Simulation summary

Calculations on AlSn4Se6 (#1) with r2SCAN+rVV10 yield an average Al Bader charge of 2.22 e, an average Sn Bader charge of 0.96 e and an average Se Bader charge of -1.01 e. With DFT (r2SCAN), we obtain for Rb(O2)3 (#15) a ΔEf of -0.43 eV/atom. Calculations on La12Y3In (#123) with DFT (r2SCAN) yield a shear modulus of elasticity of 19.7 GPa, a modulus of elasticity of 47.9 GPa, a Poisson ratio of 0.22, a density of 5.82 g cm⁻³, a bulk modulus of 28.4 GPa and a universal elastic anisotropy (AU) of 0.83. With PET-OMAD-S (machine-learned potential), we obtain for CuBiS2 (I-42d) a ΔEf of -0.22 eV/atom. In the lab, CuBiS2 (Pnma) shows a formation enthalpy of -138.2 kJ/mol (298 K, EMF). With hybrid DFT (HSE06), we obtain for zinc-blende InP (#216) (structure relaxed with r2SCAN+rVV10) a calculated bandgap of 1.41 eV. In experiments on InP (F-43m), the band gap is 1.34 eV (298 K). With DFT (r2SCAN), we obtain for BaRhPt2In4 (R-3m) an unscreened free-carrier plasma energy ħω_p of 4.40 eV, a smallest principal value of unscreened ħω_p of 2.21 eV, a lowest volume plasmon energy Ep of 11.17 eV, a plasmonic figure of merit −ε′/ε″ at 633 nm of 0.35, a solar absorptance αs (opaque) of 43 % and a luminous transmittance T_lum for a 10 nm thin film of 40 %. Calculations on NbPt4Se8Te2 (P3m1) (at 1 GPa) with r2SCAN+rVV10 yield a density of states within about 0.4 eV of the Fermi energy of 0.324 states/eV per atom. With DFT (r2SCAN), we obtain for the (100) surface of Sr2CuCrO3S (P4/nmm) (7.7 Å film) a surface formation energy of 0.96 J/m^2.